Computed values

9R-barium ruthenium trioxide (space group R3̄m) was studied in LAK (remark: in its own antiferromagnetic order), where its net magnetic moment equals 0.00 μB/formula unit.
Pd₂TlSb (space group P6̄m2) was studied in r²SCAN, where its net magnetic moment equals 0.00 μB/formula unit.
PdSbO₄ (space group Cmmm) was studied in r²SCAN, where its net magnetic moment equals 0.00 μB/formula unit.
Heusler Fe₂MnSi was studied in r²SCAN, where its net magnetic moment equals 0.00 μB/formula unit.
Within r²SCAN, Li₃PaSe₄ (space group P2/c) is found to have a net magnetic moment of 0.00 μB/formula unit.
ScSbTe3 (space group Pnma) was studied in HSE06+D3, where its net magnetic moment equals 0.00 μB/formula unit.
Within revTPSS, IrAgCoCu (space group P3m1) (remark: another spin order may be lower) is found to have a net magnetic moment of 2.44 μB/formula unit.
Within GGA-PBEsol, IrCoAl₂ (space group P4/mmm) is found to have a net magnetic moment of 0.22 μB/formula unit.
BaLaFeTiO₆ (space group I4̄) was studied in GGA-PBEsol (remark: not the ground state), where its net magnetic moment equals 4.99 μB/formula unit.
Within vdW-DF2, MnCd₃ (space group P4/mmm) is found to have a net magnetic moment of 0.00 μB/formula unit.
TaReGe (space group Pnma) was studied in GGA-PBE, where its net magnetic moment equals 0.00 μB/formula unit.
Within WC, cesium tetrafluoromanganate(II) (space group I4/mmm) is found to have a net magnetic moment of 0.00 μB/formula unit.
Within r²SCAN, Fe₂Pd₈As (space group C2/m) is found to have a net magnetic moment of 8.34 μB/formula unit.
Nb₂Mn₃Al (space group P6₃/mmc) was studied in r²SCAN, where its net magnetic moment equals 0.00 μB/formula unit.
Within r2SCAN+rVV10, Gd(SH)S (space group P2₁/c) is found to have a net magnetic moment of 0.00 μB/formula unit.
Within GGA-PBE, gallium orthovanadate (space group I4̄) is found to have a net magnetic moment of 0.00 μB/formula unit.
Cr3Si-type Nb₃Pt was studied in r²SCAN, where its net magnetic moment equals 0.00 μB/formula unit.
bismuth(III) iodide (space group Cmcm) was studied in r2SCAN+rVV10, where its net magnetic moment equals 0.00 μB/formula unit.
Within GGA-PBEsol, NiCu₉ (space group P6̄m2) is found to have a net magnetic moment of 0.09 μB/formula unit.
Within r2SCAN+D4, Li₂AlTaO₅ (space group P4/nmm) is found to have a net magnetic moment of 0.00 μB/formula unit.
Cs2PdPu3O12 (space group R-3) was studied in r2SCAN+U, where its net magnetic moment equals 6.00 μB/formula unit.
Within r²SCAN, Cs₄Sn₂Br₃Cl₉ (space group Cmm2) is found to have a net magnetic moment of 0.00 μB/formula unit.
BaNiIn2 (space group Cmcm) was studied in r²SCAN, where its net magnetic moment equals 0.00 μB/formula unit.
Ca3Ag2Zn2P4 (space group P-3m1) was studied in r²SCAN, where its net magnetic moment equals 0.00 μB/formula unit.